Simulation summary

formula, symmetry, theory, result
monoclinic CeVO4Cl, No. 12, r2SCAN, vibrational entropy (50 K) 14.7 J/(mol K); vibrational entropy (100 K) 49.7 J/(mol K); vibrational entropy (200 K) 116.9 J/(mol K); vibrational entropy (298 K) 168.7 J/(mol K); vibrational entropy (600 K) 275.1 J/(mol K); vibrational entropy (1000 K) 360.5 J/(mol K)
rhombohedral Sc2FeCo3, No. 166, r2SCAN, energy above hull 0.0 meV/atom; cohesive energy 4.76 eV/atom; states at Fermi level 0.64 per eV per atom; unenhanced Sommerfeld coefficient 9.12 mJ/(mol K²); density 6.42 g/cm³